Calculated properties

[r2SCAN meta-GGA] CaGeTe2 (Fd-3m): median energy of the optical transitions = 3.473 eV
[r2SCAN meta-GGA] Bi₂CaGeO₆ (R3): median energy of the optical transitions = 6.533 eV
[HSE06 hybrid DFT] ordered Zr₀.₅Ti₀.₅O₂ (Pmc2₁): median energy of the optical transitions = 8.916 eV
[r²SCAN+D3(BJ)] carbon ditelluride (CTe₂) (Cmce): median energy of the optical transitions = 2.377 eV